First-principles data

crystal, symmetry, theory, remark, net magnetic moment [μB per atom]
filled skutterudite CeOs₄P₁₂, -, DFT-PBEsol, -, 0.0
orthorhombic CaNi₂Hg, "Pmma, No. 51", DFT (r2SCAN), -, 0.0
monoclinic Na₄Cu₅O₁₀, "C2/m, No. 12", DFT (r2SCAN), -, 0.1
rhombohedral BiPuCl₆, "R-3, No. 148", r2SCAN+rVV10, -, 0.6
BiCu₃O₂(SeO₃)₂Cl francisite, -, r2SCAN+U+rVV10, -, 0.2
triclinic ordered Na₄MgIn₂Sn₀.₅Ge₀.₅Te₀.₅Se₂S₅.₅, "P1, No. 1", r2SCANh, -, 0.0
rock-salt HfC, Fm-3m, DFT (r2SCAN), -, 0.0
YSi2, Cmmm, DFT (r2SCAN), -, 0.0
rhombohedral Cs₂Pt₃, "R-3m, No. 166", DFT (r2SCAN), the magnetic order is undecided, 0.0
monoclinic Cs₂ReI₄Br₂, "C2/m, No. 12", r2SCAN+rVV10, -, 0.0
HfTaCoSi2, I-4m2, hybrid DFT (HSE06), -, 0.5
monoclinic Sc₂InSe₄, "C2/m, No. 12", r2SCAN+rVV10, -, 0.0